First-principles data

According to DFT-r2SCAN, tetragonal HfZr6Al in #123 has a ΔE_hull of 65 meV atom⁻¹, a cohesive energy (E_coh) of 5.61 eV per atom, a total density of states (TDOS) at EF of 1.18 per eV per atom, a bare electronic specific heat coefficient γ of 22.24 mJ/(mol K²), a mass per unit volume of 7.07 g/cm3 and a ΔEf with SOC of -0.103 eV per atom.
At the DFT-r2SCAN level, La4TiSn8 in Pmm2 shows a ΔE_hull of 77 meV atom⁻¹, a cohesive energy (E_coh) of 4.22 eV per atom, a total density of states (TDOS) at EF of 0.51 per eV per atom, a bare electronic specific heat coefficient γ of 15.5 mJ/(mol K²), a mass per unit volume of 6.80 g/cm3 and a ΔEf with SOC of -0.648 eV per atom.
According to DFT-r2SCAN, rhombohedral BaPd3 in #166 has a ΔE_hull of 0.0 meV atom⁻¹, a cohesive energy (E_coh) of 4.10 eV per atom, a total density of states (TDOS) at EF of 0.78 per eV per atom, a bare electronic specific heat coefficient γ of 7.36 mJ/(mol K²) and a mass per unit volume of 9.30 g/cm3.
According to DFT-r2SCAN, tetragonal Mg2HfRh3 in #123 has a ΔE_hull of 36 meV atom⁻¹, a cohesive energy (E_coh) of 5.12 eV per atom, a total density of states (TDOS) at EF of 0.30 per eV per atom, a bare electronic specific heat coefficient γ of 4.20 mJ/(mol K²), a mass per unit volume of 9.49 g/cm3 and a ΔEf with SOC of -0.769 eV per atom.
At the DFT-r2SCAN level, cubic Mg3Ni2Sn in #227 shows a ΔE_hull of 0.0 meV atom⁻¹, a cohesive energy (E_coh) of 3.17 eV per atom, a total density of states (TDOS) at EF of 0.48 per eV per atom, a bare electronic specific heat coefficient γ of 6.84 mJ/(mol K²), a mass per unit volume of 5.05 g/cm3 and a ΔEf with SOC of -0.218 eV per atom.
According to DFT-r2SCAN, CrCoZn2 in P4mm has a ΔE_hull of 146 meV atom⁻¹, a cohesive energy (E_coh) of 2.73 eV per atom, a total density of states (TDOS) at EF of 0.43 per eV per atom, a bare electronic specific heat coefficient γ of 4.04 mJ/(mol K²) and a mass per unit volume of 7.82 g/cm3.
At the DFT-r2SCAN level, tetragonal WNiRhIr in #119 shows a ΔE_hull of 41 meV atom⁻¹, a cohesive energy (E_coh) of 6.52 eV per atom, a total density of states (TDOS) at EF of 0.83 per eV per atom, a bare electronic specific heat coefficient γ of 7.84 mJ/(mol K²), a mass per unit volume of 16.48 g/cm3 and a ΔEf with SOC of -0.227 eV per atom.
According to DFT-r2SCAN, orthorhombic Ti3V2Al3 in #71 has a ΔE_hull of 58 meV atom⁻¹, a cohesive energy (E_coh) of 4.58 eV per atom, a total density of states (TDOS) at EF of 0.62 per eV per atom, a bare electronic specific heat coefficient γ of 11.76 mJ/(mol K²) and a mass per unit volume of 4.35 g/cm3.
At the DFT-r2SCAN level, triclinic PtCu7Zn4 in #2 shows a ΔE_hull of 52 meV atom⁻¹, a cohesive energy (E_coh) of 3.37 eV per atom, a total density of states (TDOS) at EF of 0.30 per eV per atom, a bare electronic specific heat coefficient γ of 8.5 mJ/(mol K²), a mass per unit volume of 9.99 g/cm3 and a ΔEf with SOC of -0.129 eV per atom.
At the DFT-r2SCAN level, hexagonal Sc6PtSb2 in #189 shows a ΔE_hull of 20 meV atom⁻¹, a cohesive energy (E_coh) of 4.81 eV per atom, a total density of states (TDOS) at EF of 0.68 per eV per atom, a bare electronic specific heat coefficient γ of 14.49 mJ/(mol K²), a mass per unit volume of 5.79 g/cm3 and a ΔEf with SOC of -0.929 eV per atom.
At the r2SCAN+rVV10 level, monoclinic AsP in #12 shows a ΔE_hull of 56 meV atom⁻¹, a cohesive energy (E_coh) of 3.25 eV per atom, a total density of states (TDOS) at EF of 0.06 per eV per atom, a bare electronic specific heat coefficient γ of 0.26 mJ/(mol K²) and a mass per unit volume of 3.74 g/cm3.
According to DFT-r2SCAN, Y2Rh3Cu in R-3m has a ΔE_hull of 24 meV atom⁻¹, a cohesive energy (E_coh) of 5.40 eV per atom, a total density of states (TDOS) at EF of 0.76 per eV per atom, a bare electronic specific heat coefficient γ of 10.68 mJ/(mol K²) and a mass per unit volume of 8.85 g/cm3.
According to DFT-r2SCAN, Ta6Nb5Al in Immm has a ΔE_hull of 61 meV atom⁻¹, a cohesive energy (E_coh) of 6.99 eV per atom, a total density of states (TDOS) at EF of 1.12 per eV per atom, a bare electronic specific heat coefficient γ of 31.7 mJ/(mol K²), a mass per unit volume of 12.24 g/cm3 and a ΔEf with SOC of -0.036 eV per atom.
At the DFT-r2SCAN level, tetragonal CaAu4Zn9 in #140 shows a ΔE_hull of 0.0 meV atom⁻¹, a cohesive energy (E_coh) of 2.39 eV per atom, a total density of states (TDOS) at EF of 0.33 per eV per atom, a bare electronic specific heat coefficient γ of 10.8 mJ/(mol K²), a mass per unit volume of 10 g/cm3 and a ΔEf with SOC of -0.327 eV per atom.
According to DFT-r2SCAN, hexagonal VRu3 in #194 has a ΔE_hull of 71 meV atom⁻¹, a cohesive energy (E_coh) of 6.01 eV per atom, a total density of states (TDOS) at EF of 1.25 per eV per atom, a bare electronic specific heat coefficient γ of 11.80 mJ/(mol K²) and a mass per unit volume of 10.94 g/cm3.
At the DFT-r2SCAN level, tetragonal PrMnSi in #129 shows a ΔE_hull of 0.0 meV atom⁻¹, a total density of states (TDOS) at EF of 0.54 per eV per atom, a bare electronic specific heat coefficient γ of 3.84 mJ/(mol K²), a mass per unit volume of 5.78 g/cm3 and a non-4f contribution to the total magnetic moment of 0.66 μB per formula unit.
According to DFT-r2SCAN, cubic Ti3Ga2O in #213 has a ΔE_hull of 0.0 meV atom⁻¹, a cohesive energy (E_coh) of 5.09 eV per atom, a total density of states (TDOS) at EF of 0.22 per eV per atom, a bare electronic specific heat coefficient γ of 3.18 mJ/(mol K²) and a mass per unit volume of 6.25 g/cm3.
According to DFT-r2SCAN, monoclinic Ba2Hg3Pd7O14 in #12 has a ΔE_hull of 0.0 meV atom⁻¹, a cohesive energy (E_coh) of 3.83 eV per atom, a total density of states (TDOS) at EF of 0.12 per eV per atom, a bare electronic specific heat coefficient γ of 7.3 mJ/(mol K²), a mass per unit volume of 8.40 g/cm3 and a ΔEf with SOC of -0.987 eV per atom.
At the DFT-r2SCAN level, orthorhombic Zr2Ru in #63 shows a ΔE_hull of 29 meV atom⁻¹, a cohesive energy (E_coh) of 6.34 eV per atom, a total density of states (TDOS) at EF of 0.68 per eV per atom, a bare electronic specific heat coefficient γ of 4.83 mJ/(mol K²) and a mass per unit volume of 8.23 g/cm3.
At the DFT-r2SCAN level, rhombohedral WCo in #166 shows a ΔE_hull of 94 meV atom⁻¹, a cohesive energy (E_coh) of 6.25 eV per atom, a total density of states (TDOS) at EF of 0.75 per eV per atom, a bare electronic specific heat coefficient γ of 3.52 mJ/(mol K²), a mass per unit volume of 15.64 g/cm3 and a ΔEf with SOC of 0.104 eV per atom.
At the r2SCAN+rVV10 level, rhombohedral LaYAsSe in #160 shows a ΔE_hull of 19 meV atom⁻¹, a cohesive energy (E_coh) of 5.64 eV per atom, a total density of states (TDOS) at EF of 0.36 per eV per atom, a bare electronic specific heat coefficient γ of 3.40 mJ/(mol K²) and a mass per unit volume of 6.01 g/cm3.
According to DFT-r2SCAN, monoclinic La4Ni2Cu5 in #10 has a ΔE_hull of 70 meV atom⁻¹, a cohesive energy (E_coh) of 4.19 eV per atom, a total density of states (TDOS) at EF of 0.68 per eV per atom, a bare electronic specific heat coefficient γ of 17.7 mJ/(mol K²) and a mass per unit volume of 7.09 g/cm3.
At the r2SCAN+rVV10 level, tetragonal La8Sb5Te in #82 shows a ΔE_hull of 29 meV atom⁻¹, a cohesive energy (E_coh) of 4.97 eV per atom, a total density of states (TDOS) at EF of 1.06 per eV per atom, a bare electronic specific heat coefficient γ of 35.0 mJ/(mol K²), a mass per unit volume of 6.81 g/cm3 and a ΔEf with SOC of -1.377 eV per atom.
At the DFT-r2SCAN level, Ba2AlIr3O12 in R-3m shows a ΔE_hull of 77 meV atom⁻¹, a cohesive energy (E_coh) of 5.16 eV per atom, a total density of states (TDOS) at EF of 0.11 per eV per atom, a bare electronic specific heat coefficient γ of 4.5 mJ/(mol K²), a mass per unit volume of 7.24 g/cm3 and a ΔEf with SOC of -1.666 eV per atom.
According to DFT-r2SCAN, rhombohedral Sc4MgPdCu2 in #166 has a ΔE_hull of 49 meV atom⁻¹, a cohesive energy (E_coh) of 4.05 eV per atom, a total density of states (TDOS) at EF of 0.71 per eV per atom, a bare electronic specific heat coefficient γ of 13.44 mJ/(mol K²) and a mass per unit volume of 4.89 g/cm3.
According to DFT-r2SCAN, monoclinic Y2PtAg in #11 has a ΔE_hull of 0.0 meV atom⁻¹, a cohesive energy (E_coh) of 5.05 eV per atom, a total density of states (TDOS) at EF of 0.59 per eV per atom, a bare electronic specific heat coefficient γ of 5.56 mJ/(mol K²), a mass per unit volume of 8.59 g/cm3 and a ΔEf with SOC of -0.842 eV per atom.
According to DFT-r2SCAN, tetragonal SrAu2GaGe in #129 has a ΔE_hull of 0.0 meV atom⁻¹, a cohesive energy (E_coh) of 3.66 eV per atom, a total density of states (TDOS) at EF of 0.41 per eV per atom, a bare electronic specific heat coefficient γ of 4.80 mJ/(mol K²), a mass per unit volume of 9.73 g/cm3 and a ΔEf with SOC of -0.606 eV per atom.
At the DFT-r2SCAN level, tetragonal Ac3VN5 in #140 shows a ΔE_hull of 0.0 meV atom⁻¹, a cohesive energy (E_coh) of 5.71 eV per atom, a total density of states (TDOS) at EF of 0.32 per eV per atom, a bare electronic specific heat coefficient γ of 6.75 mJ/(mol K²), a mass per unit volume of 8.98 g/cm3 and a ΔEf with SOC of -1.360 eV per atom.
According to DFT-r2SCAN, orthorhombic CuAgIn2 in #44 has a ΔE_hull of 88 meV atom⁻¹, a cohesive energy (E_coh) of 2.87 eV per atom, a total density of states (TDOS) at EF of 0.29 per eV per atom, a bare electronic specific heat coefficient γ of 2.72 mJ/(mol K²) and a mass per unit volume of 8.47 g/cm3.
At the DFT-r2SCAN level, cubic ScFeRh2 in #225 shows a ΔE_hull of 41 meV atom⁻¹, a cohesive energy (E_coh) of 5.51 eV per atom, a total density of states (TDOS) at EF of 0.45 per eV per atom, a bare electronic specific heat coefficient γ of 4.20 mJ/(mol K²) and a mass per unit volume of 8.57 g/cm3.
According to DFT-r2SCAN, tetragonal Ti2PdZn5 in #139 has a ΔE_hull of 45 meV atom⁻¹, a cohesive energy (E_coh) of 2.93 eV per atom, a total density of states (TDOS) at EF of 0.34 per eV per atom, a bare electronic specific heat coefficient γ of 6.48 mJ/(mol K²) and a mass per unit volume of 7.52 g/cm3.
At the DFT-r2SCAN level, tetragonal La2Ni3GaSn4 in #115 shows a ΔE_hull of 73 meV atom⁻¹, a cohesive energy (E_coh) of 4.34 eV per atom, a total density of states (TDOS) at EF of 0.42 per eV per atom, a bare electronic specific heat coefficient γ of 9.9 mJ/(mol K²), a mass per unit volume of 7.89 g/cm3 and a ΔEf with SOC of -0.565 eV per atom.